## C10H14N2O4S [P-1]
HSE06 results
calculated band gap: 4.12 eV

## stannite copper magnesium tin sulfide
DD-RSH-CAM with spin-orbit coupling results
calculated band gap: 2.08 eV
experimental value: band gap 1.6 eV

## SrCa3Ge4 [Cm], +2% uniaxial strain along [100], other dimensions held
HSE06 results
calculated band gap: 0.00 eV

## Ta2Nb2FePt [Cmmm], 2 + 2 superlattice
HISS+SOC results
calculated band gap: 0.00 eV